r2SCAN predicts that Li2VHO2 (P-3m1) has a density-of-states mass of conduction electrons of 9.9 m_0, a CB effective density of states at room temperature of 7.8e+20 per cm³, a spacing of the two lowest conduction bands in the spin channel of the CBM of 0.85 eV, a m_h of 2.3 m_0, a valence band DOS mass of 11 m_0 and a hole effective density of states (Nv) at room temperature of 9.4e+20 per cm³. r2SCAN shifted to the HSE06 gap gives Ba4Y2Cu6O13 (Fmmm) a static index of refraction (electronic only) of 2.43, an electronic contribution to the dielectric constant of 5.92, a real refractive index (589 nm) of 2.78, a Δn(λ → ∞) of 0.693, an optical birefringence at 589 nm of 1.162 and a photon energy at which the direct absorption coefficient reaches 1 μm⁻¹ of 2.63 eV. r2SCAN shifted to the HSE06 gap gives ordered Ga0.5Al0.5P (R3m) a static index of refraction (electronic only) of 2.82, an electronic contribution to the dielectric constant of 7.98, a real refractive index (589 nm) of 3.04, a Δn(λ → ∞) of 0.001, an optical birefringence at 589 nm of 0.004 and a photon energy at which the direct absorption coefficient reaches 1 μm⁻¹ of 2.82 eV. r2SCAN predicts that LaPdHg (P-62m) has a V_zz at the La nucleus of -2.29 ×10²¹ V/m², an asymmetry parameter of the electric field gradient at La of 0.90, a modulus of the lanthanum nuclear quadrupole coupling e²Qq/h of 11.4 MHz and a highest NQR transition frequency for La of 2.23 MHz. r2SCAN predicts that BaAu4Zn2 (I4/mmm) has a R(450 nm) of 62 %, a R(550 nm) of 63 %, a R(633 nm) of 59 % and a R(650 nm) of 58 %. r2SCAN gives Sc4SiGeS2 (P2/m) a ΔH_f of -1.48 eV atom⁻¹. HSE06 predicts that Mo2GaC (P-6m2) (remark: doubtful: it includes the strain energy of another functional's geometry) has a ΔH_f of -0.07 eV atom⁻¹. r2SCAN, of the electrons alone, at long wavelengths predicts that LuB3O6 (Cc) has a Δn of 0.114 and a RI of 1.707. PBE0 predicts that ordered Ba0.5Ca0.5Dy2O4 (Pmc21) has a volume per atom of 14.8 Å³/atom. HSE06 predicts that NaV3O6(SO4)2 (R32) has a calculated electronic band gap of 3.47 eV. LDA gives Ge2Si11C (Imm2) (remark: doubtful: it includes the strain energy of another functional's geometry) a ΔH_f of 0.14 eV atom⁻¹. HSE06 predicts that (H3O)2GeF6·2H2O (P21/c) has a calculated smallest direct gap of 7.90 eV and a calculated energy gap including spin-orbit interaction of 7.90 eV. r2SCAN+D3(BJ)-ATM predicts that Rb2Li2CaZnSe4 (C222) has a lowest optical-branch frequency at the BZ center (negative for an imaginary mode) of 49.82 cm-1, a mean high-frequency relative permittivity of 4.072 and a n_avg (long-wavelength limit, mean over directions) of 2.018. r2SCAN gives ZnGaAl4 (Cmcm) an unscreened plasma frequency of 8.40 eV, an RMS Fermi velocity of 11.2 ×10⁵ m/s, a λ × ρ_0 of 8.17 ×10⁻¹⁶ Ω m², a minimum unscreened plasma frequency of 8.17 eV, a Drude plasma energy (maximum over directions) of 8.69 eV and a best-axis ρλ of 7.57 ×10⁻¹⁶ Ω m². r2SCAN with HSE06 band edges gives the S_Zn defect in ordered ZnSe0.5S0.5 (P-4m2) a double acceptor level (1-/2-) above E_v of 1.81 eV and a double acceptor level (1-/2-) below E_c of 0.95 eV. r2SCAN gives Al2W2O7 (C2/m) a ΔH_f of -2.13 eV atom⁻¹.